DFT results

| compound | symmetry | method | result |
|---|---|---|---|
| monoclinic InGa2Al3P3As3 | Cm, #8 | GFN1-xTB (tight binding) | cell volume V (Z = 2) 541.6 Å³ |
| cubic YRhPtZn | F-43m, #216 | r2SCAN meta-GGA | volume of the unit cell (16 atoms) 272.3 Å³ |
| tetragonal NbPO5 | P4/nmm, #129 | r2SCAN meta-GGA | conventional cell volume 170.0 Å³; number of formula units Z 2 |
| tetragonal CoCu8 | I4/mmm, #139 | SevenNet-0 (machine-learned potential) | cell volume V (18 atoms) 211.2 Å³ |
| orthorhombic Mn2TiO4 | Fddd, #70 | r²SCAN+U | unit-cell volume (56 atoms) 692.7 Å³ |
| KSO4 | P-1 | r2SCAN meta-GGA | cell volume 181.5 Å³; number of atoms in the cell 12; volume per atom 15.13 Å³ |
| orthorhombic CdZn3S2Te2 | Cmm2, #35 | PET-MAD-S 1.6 (machine-learned potential) | unit cell volume 404.6 Å³; number of formula units Z 2 |
| rhombohedral Mg4TeSe3 | R3m, #160 | r²SCAN+rVV10 | volume of the unit cell (hexagonal axes) 664.8 Å³; number of formula units Z 3 |